Q: What does r²SCAN+rVV10 give for FeC6O2N6H8 (C2/m, No. 12)?
A: The mean field temperature is 6.2 K and the Curie Weiss temperature is -4.7 K.